Sc₃Ge₂ [#140] by PET-OMat, harmonic, at constant volume, on a structure that the potential relaxed and DFT didn't -> lattice specific heat Cv at 298 K (harmonic phonons, ML potential) 117.5 J/(mol K)
GaSi₂Te₆ [#15] by r2SCAN+rVV10 -> formation energy relative to the convex hull 97 meV atom⁻¹, cohesive energy 3.15 eV atom⁻¹, N(EF) 0.44 per eV per atom, band value of the electronic specific heat coefficient 9.45 mJ/(mol K²), theoretical density 5.06 g/cm³, DFT+SOC formation energy -0.068 eV atom⁻¹
LiRh₃ [#44] by DFT (r2SCAN) -> formation energy relative to the convex hull 0.0 meV atom⁻¹, cohesive energy 4.61 eV atom⁻¹, N(EF) 0.80 per eV per atom, band value of the electronic specific heat coefficient 7.52 mJ/(mol K²), theoretical density 9.91 g/cm³
antiperovskite Pr₃AlC [#221] by DFT (r2SCAN) -> formation energy relative to the convex hull 36 meV atom⁻¹, N(EF) 0.40 per eV per atom, band value of the electronic specific heat coefficient 4.70 mJ/(mol K²), theoretical density 5.60 g/cm³